Within LAK, GaAl4As5 [No. 8] is found to have a conventional cell volume of 472.1 Å³, a number of formula units Z of 2 and a volume per atom of 23.61 Å³.
SrSiF6 [No. 225] was studied in PBEsol+D3, where its conventional cell volume (32 atoms) equals 549.9 Å³ and its volume per atom equals 17.18 Å³.